Calculated properties

crystal; symmetry; system; functional; remark; result
ZrCu3Ge2; No. 12; -; r2SCAN meta-GGA; -; g(EF) 0.25 per eV per atom
SrAl2S2Se2; Cccm; -; PBEsol+D3(BJ); doubtful: it includes the strain energy of another functional's geometry; formation energy per atom -1.38 eV per atom
CsNaAgH3; No. 11; -; r2SCAN meta-GGA; -; calculated Eg 2.44 eV
Na2TcF7; No. 15; -; r2SCAN meta-GGA; -; "zz component of the Na electric-field-gradient tensor in its principal axis system 0.67 ×10²¹ V/m²; asymmetry parameter η of the Na EFG tensor 0.28; modulus of the sodium nuclear quadrupole coupling e²Qq/h 1.69 MHz; highest nuclear quadrupole resonance frequency of sodium 0.857 MHz; zz component of the Tc electric-field-gradient tensor in its principal axis system -10.2 ×10²¹ V/m²; asymmetry parameter η of the Tc EFG tensor 0.51"
Ba2ZnF6; No. 139; -; r2SCAN meta-GGA; -; formation energy per atom -3.66 eV per atom
InNbO4; C2/m; N on O's site, site 4i at 0.25 0 0.65; r2SCAN with HSE06 band edges; -; emission bandwidth at 300 K for electron capture by a center of charge 0 0.65 eV
ordered Bi2Se0.5S2.5; No. 12; Li interstitial defect (Li_{i}); a hydrogen-like model (on r2SCAN+rVV10's band mass); a hydrogen-like estimate; "defect donor level below the conduction band edge 0.00 eV; energy separation between the deepest defect level and the nearest band edge 0.00 eV"
K3Be2PaO6; No. 164; -; r2SCAN meta-GGA; -; "DOS effective mass md* of the conduction band 4.4 m_0; effective density of states at the conduction band edge at 300 K 2.3e+20 cm⁻³; splitting between the lowest and second-lowest conduction bands 0.03 eV; hole effective mass mp* 3.2 m_0; effective hole mass for density of states calculations 4.9 m_0; effective density of states in the valence band at 300 K 2.7e+20 cm⁻³"
RbZr2S3; No. 164; -; r2SCAN meta-GGA; -; volume per atom 21.9 Å3/atom
ScMg2ZrCu2Au2; No. 115; -; r2SCAN meta-GGA; -; "reflectivity at 450 nm 39 %; reflectivity at 550 nm 48 %; reflectivity at 633 nm 48 %; reflectivity at 650 nm 49 %"
La2Pd5Ge2; No. 123; -; r2SCAN meta-GGA; -; "zz component of the Ge electric-field-gradient tensor in its principal axis system 9.08 ×10²¹ V/m²; asymmetry parameter η of the Ge EFG tensor 0.00; modulus of the germanium nuclear quadrupole coupling e²Qq/h 43.0 MHz; highest nuclear quadrupole resonance frequency of germanium 7.17 MHz"
Tl2ZrBr4Cl2; C2/m; -; r2SCAN+rVV10; -; "hole effective mass along the c axis 0.80 m_0; hole effective mass along [010] 1.1 m_0; effective hole mass mh along the reciprocal axis a* 3.1 m_0"